compound	space group	case	functional	remark	result
orthorhombic thulium silver selenide TmAgSe$_2$	P2$_1$2$_1$2$_1$	native thulium interstitial	r²SCAN with HSE06 band edges	From another starting structure this defect rearranged the whole cell, so a lower form exists, its energies are upper limits, and its levels may be wrong	zero phonon line (hole capture at charge +2) 1.51 eV; relaxation energy (hole capture at charge +2) 0.26 eV; emission peak if radiative (hole capture at charge +2) 1.25 eV; emission width at 300 K (hole capture at charge +2) 0.27 eV
cubic SrTiO$_3$	Pm$\bar{3}$m	hafnium dopant on a strontium site	DD-RSH-CAM	further charges may be stable; The perfect crystal gains by a distortion that a defect or a carrier set off in another calculation, so it is probably unstable at 0 K, and these numbers are for the undistorted form	zero phonon line (hole capture at charge +1) 3.70 eV; relaxation energy (hole capture at charge +1) 1.02 eV; mean phonon energy (hole capture at charge +1) 94 meV; lower bound on the Huang Rhys factor (hole capture at charge +1) 10.8; emission peak if radiative (hole capture at charge +1) 2.68 eV
t-ZrO$_2$	-	iron dopant on a zirconium site	HSE06	-	zero phonon line (hole capture at charge -2) 3.41 eV; relaxation energy (hole capture at charge -2) 1.11 eV; mean phonon energy (hole capture at charge -2) 64 meV; lower bound on the Huang Rhys factor (hole capture at charge -2) 17.4; classical barrier to nonradiative capture (hole capture at charge -2) 1.19 eV; emission peak if radiative (hole capture at charge -2) 2.30 eV
ferroelectric LiNbO$_3$	R3c	chromium dopant on a lithium site	DD-RSH-CAM	further charges may be stable	zero phonon line (electron capture at charge +3) 4.60 eV; mean phonon energy (electron capture at charge +3) 85 meV; emission peak if radiative (electron capture at charge +3) 3.49 eV